DFT results

LDA predicts that orthorhombic Nb4CN3 [Amm2] has a unit cell volume (Z = 2) of 169.9 Å³. PET-OMat-S (machine-learned potential) predicts that rhombohedral Y3Au4 [R-3] has a unit-cell volume (hexagonal axes, Z = 6) of 953.1 Å³ and a volume per atom of 22.69 Å³. r2SCAN+D3(BJ)-ATM predicts that monoclinic K2SrZn2S4 [C2/m] has a unit cell volume (Z = 2) of 448.5 Å³. PET-OMAD-S+D3(BJ) (machine-learned potential) gives tetragonal InAl3Sb4 [I-42m] a volume of the unit cell of 469.7 Å³ and a number of formula units Z of 2. BEEF-vdW predicts that monoclinic Ca4YScS6 [C2/m] has a unit cell volume of 528.9 Å³ and a number of atoms in the cell of 24. PBEsol predicts that monoclinic Ta4Mo [C2/m] has a unit-cell volume (Z = 2) of 171.3 Å³ and a volume per atom of 17.13 Å³. PBEsol predicts that hexagonal Sr6CaH12Br2 [P-6] has a unit cell volume of 326.6 Å³ and a number of formula units Z of 1. r²SCAN gives hexagonal BaPt3Ge2 [P6/mmm] a unit cell volume of 118.4 Å³, a number of atoms in the cell of 6 and a volume per atom of 19.74 Å³. HSE06 gives tetragonal La2ScAu [P4mm] (remark: doubtful: it relaxed to a cell whose proportions differ from the given one's by over 8%) a volume of the conventional unit cell of 117.6 Å³ and a number of atoms in the cell of 4. HSE06 predicts that monoclinic YCuSe2 [C2/m] has a cell volume of 376.1 Å³, a number of formula units Z of 4 and a volume per atom of 23.51 Å³. PBEsol predicts that tetragonal Fe4IrNiSi2 [P-4m2] has a unit cell volume (8 atoms) of 90.72 Å³. r²SCAN predicts that orthorhombic SrLaGa2 [Amm2] has a cell volume V of 235.4 Å³ and a number of formula units Z of 2. PET-MAD-S 1.6 (machine-learned potential) predicts that orthorhombic InAl6PAs6 [Imm2] has a conventional cell volume of 651.9 Å³, a number of formula units Z of 2 and a volume per atom of 23.28 Å³. r²SCAN predicts that Nb has a volume of the unit cell (2 atoms) of 35.88 Å³. PBE gives orthorhombic Zr3CN2 [Immm] a unit cell volume (Z = 2) of 149.5 Å³ and a volume per atom of 12.46 Å³. r2SCANh gives monoclinic NaCa6Ni3O12 [C2] a unit cell volume of 499.4 Å³, a number of atoms in the cell of 44 and a volume per atom of 11.35 Å³. SevenNet-l3i5 (machine-learned potential) predicts that trigonal TaNb2Si9C12 [P31m] has a unit cell volume of 272.4 Å³ and a number of atoms in the cell of 24. MACE-MPA-0 (machine-learned potential) predicts that Ni2CuSn [Fm-3m] has a cell volume V (Z = 4) of 213.3 Å³. PBEsol+D3(BJ) predicts that Li2CdGeO4 [C2/m] has a conventional cell volume of 158.4 Å³ and a number of formula units Z of 2. SevenNet-l3i5 (machine-learned potential) gives monoclinic BaPbS2O6 [P21/m] a volume of the conventional unit cell of 331.2 Å³ and a number of atoms in the cell of 20. r2SCAN+U predicts that NpBrCl2 [Cc] has a unit-cell volume (16 atoms) of 564.0 Å³ and a volume per atom of 35.25 Å³. PBEsol+D3(BJ)+SOC predicts that rhombohedral SbTaC2 [R3m] has a unit cell volume (hexagonal axes, 12 atoms) of 206.5 Å³. PBE gives rhombohedral BaLaSn2O6 [R32] a cell volume (hexagonal axes, Z = 3) of 454.3 Å³ and a volume per atom of 15.14 Å³. r2SCAN+U gives monoclinic MgVSi2O6 [C2/c] a conventional cell volume of 443.6 Å³ and a number of atoms in the cell of 40. r²SCAN predicts that cubic PtSnSb [P213] has a unit-cell volume (12 atoms) of 278.4 Å³. PBE predicts that tetragonal SrGa3Si [I4mm] has a unit-cell volume of 213.6 Å³, a number of formula units Z of 2 and a volume per atom of 21.36 Å³. BLYP predicts that A-type Pr2O3 [P-3m1] has a volume of the unit cell (Z = 1) of 84.40 Å³ and a volume per atom of 16.88 Å³. HSE06 gives monoclinic BaC2O5 [Cm] a unit cell volume of 232.2 Å³, a number of formula units Z of 2 and a volume per atom of 14.51 Å³. r²SCAN gives cubic Pd2Be6B [Fm-3m] a unit cell volume of 342.0 Å³ and a number of formula units Z of 4. r2SCAN+rVV10 gives orthorhombic Ba3Au4Sb4 [Immm] a cell volume (Z = 2) of 637.6 Å³. PET-OMat-S (machine-learned potential) predicts that CoAl2O4 [Fd-3m] (remark: not the ground state) has a conventional cell volume (Z = 8) of 547.1 Å³ and a volume per atom of 9.769 Å³. PET-OMat-S (machine-learned potential) gives MoCS [Cmc21] a unit cell volume (12 atoms) of 142.1 Å³ and a volume per atom of 11.84 Å³.